Crystal, Space group, Method, Result, experimental value
AuCuF6, R-3, r2SCAN shifted to the HSE06 gap, refractive index at long wavelengths 3.20; electronic permittivity 10.2; refractive index at 589 nm 1.76; birefringence at long wavelengths 0.159; birefringence at 589 nm 0.247; onset of direct absorption at 1 per μm 1.48 eV, -
NbCeRa2O6, C2/m, r2SCAN+U shifted to the HSE06 gap, refractive index at long wavelengths 2.04; electronic permittivity 4.16; refractive index at 589 nm 2.09; birefringence at long wavelengths 0.005; birefringence at 589 nm 0.008; onset of direct absorption at 1 per μm 4.69 eV, -
C18H28N2Si2, P-1, r2SCAN+rVV10 shifted to the HSE06 gap, refractive index at long wavelengths 1.74; electronic permittivity 3.04; refractive index at 589 nm 1.80; birefringence at long wavelengths 0.351; birefringence at 589 nm 0.439; Abbe number 16, -
Ga2Se5, C2/m, r2SCAN+rVV10 shifted to the HSE06 gap, refractive index at long wavelengths 3.08; electronic permittivity 9.50; refractive index at 589 nm 3.66; birefringence at long wavelengths 0.898; birefringence at 589 nm 1.574; onset of direct absorption at 1 per μm 2.39 eV, -
Sr2GaO3Cl, P4/nmm, r2SCAN shifted to the HSE06 gap, refractive index at long wavelengths 1.85; electronic permittivity 3.41; refractive index at 589 nm 1.88; birefringence at long wavelengths 0.012; birefringence at 589 nm 0.015; Abbe number 42, -
CoPSe, Pbca, r2SCAN shifted to the HSE06 gap, refractive index at long wavelengths 3.98; electronic permittivity 15.8; refractive index at 589 nm 5.28; birefringence at long wavelengths 0.030; birefringence at 589 nm 0.037; onset of direct absorption at 1 per μm 1.91 eV, -
Ru2Sb3P, Pm, r2SCAN shifted to the HSE06 gap, refractive index at long wavelengths 4.51; electronic permittivity 20.3; refractive index at 589 nm 4.78; birefringence at long wavelengths 0.679; birefringence at 589 nm 0.591; onset of direct absorption at 1 per μm 1.00 eV, -
monoclinic strontium metaniobate, -, r2SCAN shifted to the HSE06 gap, refractive index at long wavelengths 2.13; electronic permittivity 4.55; refractive index at 589 nm 2.19; birefringence at long wavelengths 0.103; birefringence at 589 nm 0.122; Abbe number 26, -
MoO(PO4), P-1, r2SCAN+U shifted to the HSE06 gap, refractive index at long wavelengths 1.97; electronic permittivity 3.87; refractive index at 589 nm 2.04; birefringence at long wavelengths 0.173; birefringence at 589 nm 0.185; onset of direct absorption at 1 per μm 2.71 eV, -
Na2Nb2P6O21, P63/m, r2SCAN shifted to the HSE06 gap, refractive index at long wavelengths 1.68; electronic permittivity 2.83; refractive index at 589 nm 1.72; birefringence at long wavelengths 0.058; birefringence at 589 nm 0.068; Abbe number 25, -
MnCaCs2Br6, P-3m1, r2SCAN+U+rVV10 shifted to the HSE06 gap, refractive index at long wavelengths 1.78; electronic permittivity 3.18; refractive index at 589 nm 1.82; birefringence at long wavelengths 0.011; birefringence at 589 nm 0.012; Abbe number 34, -
MgS (magnesium sulfide), R3m, r2SCAN shifted to the HSE06 gap, refractive index at long wavelengths 1.97; electronic permittivity 3.87; refractive index at 589 nm 2.02; birefringence at long wavelengths 0.011; birefringence at 589 nm 0.013; Abbe number 25, "MgS (Fm-3m): refractive index 2.271 (at 589 nm, 298 K); MgS (rock salt, Fm-3m): electronic permittivity 5.1"
TlAgTeBr6, P312, r2SCAN+rVV10 shifted to the HSE06 gap, refractive index at long wavelengths 2.33; electronic permittivity 5.41; refractive index at 589 nm 2.58; birefringence at long wavelengths 0.021; birefringence at 589 nm 0.050; onset of direct absorption at 1 per μm 2.60 eV, -
CuAs2Cl, R3m, r2SCAN+rVV10 shifted to the HSE06 gap, refractive index at long wavelengths 3.42; electronic permittivity 11.7; refractive index at 589 nm 4.29; birefringence at long wavelengths 0.669; birefringence at 589 nm 1.081; onset of direct absorption at 1 per μm 1.77 eV, -
PuInCdBr6, P-31c, r2SCAN+rVV10 shifted to the HSE06 gap, refractive index at long wavelengths 1.93; electronic permittivity 3.73; refractive index at 589 nm 1.99; birefringence at long wavelengths 0.020; birefringence at 589 nm 0.021; onset of direct absorption at 1 per μm 2.77 eV, -
Sn2Rh2TiZrLi2, P-4m2, r2SCAN shifted to the HSE06 gap, refractive index at long wavelengths 4.13; electronic permittivity 17.0; refractive index at 589 nm 6.70; birefringence at long wavelengths 0.011; birefringence at 589 nm 0.187; onset of direct absorption at 1 per μm 1.94 eV, -
NdPrCs2S4, P2/m, r2SCAN+rVV10 shifted to the HSE06 gap, refractive index at long wavelengths 2.18; electronic permittivity 4.75; refractive index at 589 nm 2.29; birefringence at long wavelengths 0.079; birefringence at 589 nm 0.101; Abbe number 13, -
AcSCl, P21/c, r2SCAN+rVV10 shifted to the HSE06 gap, refractive index at long wavelengths 2.03; electronic permittivity 4.11; refractive index at 589 nm 2.09; birefringence at long wavelengths 0.078; birefringence at 589 nm 0.095; Abbe number 24, -
RhCoKCl6, C2, r2SCAN+U+rVV10 shifted to the HSE06 gap, refractive index at long wavelengths 1.87; electronic permittivity 3.49; refractive index at 589 nm 1.93; birefringence at long wavelengths 0.060; birefringence at 589 nm 0.077; Abbe number 20, -
TaPaLi2O6, P21/c, r2SCAN shifted to the HSE06 gap, refractive index at long wavelengths 2.04; electronic permittivity 4.17; refractive index at 589 nm 2.09; birefringence at long wavelengths 0.027; birefringence at 589 nm 0.030; Abbe number 32, -
Fr2GeTe3O12, R-3m, r2SCAN shifted to the HSE06 gap, refractive index at long wavelengths 1.93; electronic permittivity 3.74; refractive index at 589 nm 1.99; birefringence at long wavelengths 0.040; birefringence at 589 nm 0.040; onset of direct absorption at 1 per μm 2.97 eV, -
tetragonal hafnium oxide, -, r2SCAN shifted to the HSE06 gap, refractive index at long wavelengths 2.10; electronic permittivity 4.42; refractive index at 589 nm 2.14; birefringence at long wavelengths 0.088; birefringence at 589 nm 0.094; Abbe number 50, "HfO2 (phase not stated): refractive index 1.95 (infrared), electronic permittivity 4 (from refractive index squared)"
Ag5LaTe4, Immm, r2SCAN+rVV10 shifted to the HSE06 gap, refractive index at long wavelengths 3.33; electronic permittivity 11.1; refractive index at 589 nm 3.63; birefringence at long wavelengths 0.489; birefringence at 589 nm 0.622; onset of direct absorption at 1 per μm 0.70 eV, -
AuRb5O2Se, P4/mmm, r2SCAN+rVV10 shifted to the HSE06 gap, refractive index at long wavelengths 1.78; electronic permittivity 3.19; refractive index at 589 nm 1.85; birefringence at long wavelengths 0.099; birefringence at 589 nm 0.132; onset of direct absorption at 1 per μm 2.97 eV, -
KRbCO3, C2/c, r2SCAN shifted to the HSE06 gap, refractive index at long wavelengths 1.55; electronic permittivity 2.40; refractive index at 589 nm 1.56; birefringence at long wavelengths 0.109; birefringence at 589 nm 0.115; Abbe number 67, -
InSr2SbS5, Cmc21, r2SCAN+rVV10 shifted to the HSE06 gap, refractive index at long wavelengths 2.65; electronic permittivity 7.03; refractive index at 589 nm 2.93; birefringence at long wavelengths 0.190; birefringence at 589 nm 0.300; onset of direct absorption at 1 per μm 2.43 eV, -
ReWZnLaBa3O12, R3m, r2SCAN shifted to the HSE06 gap, refractive index at long wavelengths 2.22; electronic permittivity 4.95; refractive index at 589 nm 2.31; birefringence at long wavelengths 0.057; birefringence at 589 nm 0.061; Abbe number 19, -
Ca2CdO3, Immm, r2SCAN shifted to the HSE06 gap, refractive index at long wavelengths 1.95; electronic permittivity 3.81; refractive index at 589 nm 2.00; birefringence at long wavelengths 0.014; birefringence at 589 nm 0.016; Abbe number 29, -
PuHCl3, P-1, r2SCAN+rVV10 shifted to the HSE06 gap, refractive index at long wavelengths 1.81; electronic permittivity 3.28; refractive index at 589 nm 1.84; birefringence at long wavelengths 0.053; birefringence at 589 nm 0.062; Abbe number 30, -
Fe2Sr3TeO9, P-3m1, r2SCAN+U shifted to the HSE06 gap, refractive index at long wavelengths 2.04; electronic permittivity 4.17; refractive index at 589 nm 2.11; birefringence at long wavelengths 0.015; birefringence at 589 nm 0.020; Abbe number 22, -
C9H21Bi, Pc, r2SCAN+rVV10 shifted to the HSE06 gap, refractive index at long wavelengths 1.75; electronic permittivity 3.06; refractive index at 589 nm 1.79; birefringence at long wavelengths 0.025; birefringence at 589 nm 0.029; Abbe number 26, -
Cs2TeOF4, Cmcm, r2SCAN shifted to the HSE06 gap, refractive index at long wavelengths 1.61; electronic permittivity 2.58; refractive index at 589 nm 1.62; birefringence at long wavelengths 0.019; birefringence at 589 nm 0.020; Abbe number 48, -